Calculated properties

Q: What does r2SCAN with HSE06 band edges give for C on P's site in In3AlP4 [P-43m] (in the growth that favours it most)?
A: The formation energy at the VBM for charge state 0 is 2.99 eV and the formation energy at the VBM for charge state -1 is 3.07 eV.

Task: estimate the r2SCAN with HSE06 band edges result for interstitial Bi in YBi(PO4)2 [I-4m2] (in the growth that favours it most) (remark: further charges may be stable).
Answer: formation energy at the VBM for charge state -3 21.96 eV

Q: What does r2SCAN+rVV10 with HSE06 band edges give for Li on Zn's site in Mg2ZnTe3 [Cc] (in the growth that favours it most) (remark: further charges may be stable)?
A: The formation energy at the VBM for charge state 0 is 1.01 eV and the formation energy at the VBM for charge state -1 is 1.47 eV.

Q: What does r2SCAN+rVV10 with HSE06 band edges give for Te<sub>i</sub> in rhombohedral bismuth(III) telluride (Δμ at the growth limit of lowest defect ΔH<sub>f</sub>)?
A: The formation energy at the VBM for charge state +4 is 0.83 eV, the formation energy at the VBM for charge state +3 is 1.05 eV, the formation energy at the VBM for charge state +1 is 1.47 eV, the formation energy at the VBM for charge state 0 is 1.70 eV, the formation energy at the VBM for charge state -1 is 2.91 eV and the formation energy at the VBM for charge state -2 is 3.45 eV.

Task: estimate the r2SCAN with HSE06 band edges result for Co on Mg's site in Mg3Nb2O8 [Cmce] (site 8e at 0.25 0.13 0.25, in the growth that favours it most).
Answer: formation energy at the VBM for charge state +2 -2.62 eV, formation energy at the VBM for charge state +1 -1.91 eV, formation energy at the VBM for charge state 0 0.33 eV, formation energy at the VBM for charge state -1 5.05 eV, formation energy at the VBM for charge state -2 10.68 eV and formation energy at the VBM for charge state -3 16.77 eV

Q: What does r2SCAN with HSE06 band edges give for In<sub>Si</sub> in open-framework silicon (Si24) [Cmcm] (Wyckoff position 8f (0, 0.24, 0.05), at the chemical potential limit most favorable to the defect)?
A: The formation energy at the VBM for charge state 0 is 1.59 eV and the formation energy at the VBM for charge state -1 is 1.62 eV.

Task: estimate the r2SCAN with HSE06 band edges result for Li<sub>Mg</sub> in Mg1 Na4 O6 Te1 [C2] (Δμ at the growth limit of lowest defect ΔH<sub>f</sub>) (remark: further charges may be stable).
Answer: formation energy at the VBM for charge state +1 1.19 eV, formation energy at the VBM for charge state 0 0.78 eV and formation energy at the VBM for charge state -1 2.65 eV

Task: estimate the r2SCAN with HSE06 band edges result for Mo<sub>i</sub> in Mo1 O12 Se3 Y2 [P-1] (Δμ at the growth limit of lowest defect ΔH<sub>f</sub>).
Answer: formation energy at the VBM for charge state +6 -3.15 eV and formation energy at the VBM for charge state +1 3.36 eV

Q: What does r2SCAN with HSE06 band edges give for Cl<sub>S</sub> in iridium(IV) sulfide (IrS<sub>2</sub>) [Pnma] (growth environment most conducive to this defect, lattice site 4c (0.49, 0.25, 0.72)) (remark: further charges may be stable)?
A: The formation energy at the VBM for charge state +1 is 0.28 eV and the formation energy at the VBM for charge state 0 is 1.36 eV.

Q: What does r2SCAN+rVV10 with HSE06 band edges give for S<sub>O</sub> in Ba1 H2 O4 Sn2 [P2<sub>1</sub>/m] (2e site (0.79, 0.25, 0.71), in equilibrium with the decomposition products of the host) (remark: further charges may be stable)?
A: The formation energy at the VBM for charge state 0 is 0.78 eV.

Task: estimate the r2SCAN+rVV10 with HSE06 band edges result for H<sub>i</sub> in chalcopyrite-type zinc tin antimonide (Δμ at the growth limit of lowest defect ΔH<sub>f</sub>).
Answer: formation energy at the VBM for charge state +1 1.49 eV and formation energy at the VBM for charge state -1 2.18 eV

Task: estimate the r2SCAN+rVV10 with HSE06 band edges result for S<sub>Br</sub> in C<sub>12</sub>H<sub>18</sub>Br<sub>4</sub> [Cc] (Wyckoff 4a, (x, y, z) = (0.29, 0.46, 0.64), μ<sub>i</sub> fixed by the compound's decomposition products).
Answer: formation energy at the VBM for charge state +1 1.48 eV, formation energy at the VBM for charge state 0 1.51 eV and formation energy at the VBM for charge state -1 4.29 eV